DFT results

According to r2SCAN, tetragonal La₂CoCu (P4/mmm, No. 123) has an energy above hull of 84 meV/atom, a cohesive energy of 4.15 eV/atom, a states at Fermi level of 0.79 per eV per atom, an unenhanced Sommerfeld coefficient of 7.40 mJ/(mol K²) and a density of 7.06 g/cm³. According to r2SCAN, tetragonal La₂TiAu₃Al₄ (P4̄m2, No. 115) has an energy above hull of 58 meV/atom, a cohesive energy of 4.41 eV/atom, a states at Fermi level of 0.69 per eV per atom, an unenhanced Sommerfeld coefficient of 16.1 mJ/(mol K²), a density of 8.09 g/cm³ and a formation energy with spin-orbit coupling of -0.723 eV/atom. At the PBEsol+DMFT level, monoclinic Co₂Pt₂Cu₃ (C2/m, No. 12) ((001) plane strained biaxially by +0.75%) shows an electronic heat capacity coefficient γ of 150.50 mJ/(mol K²). At the PBEsol+DMFT level, tetragonal LaCo₂B₂ (I4/mmm, No. 139) shows an electronic heat capacity coefficient γ of 5.885 mJ/(mol K²).